Computed values

Q: What does DFT (PBEsol) give for Ti4AuGa3 (P4/mmm)?
A: The unit-cell volume is 122.9 Å³ and the number of atoms in the cell is 8.

Task: estimate the PET-MAD-S 1.6 (machine-learned potential) result for Sn5C3Ge2 (P3m1).
Answer: unit-cell volume (Z = 1) 209.7 Å³

Q: What does r2SCAN meta-GGA give for Ta5W (P-3m1)?
A: The cell volume (Z = 1) is 105.7 Å³.

Q: What does rev-vdW-DF2 give for NaHS·H2O (#12)?
A: The unit-cell volume (Z = 4) is 361.2 Å³.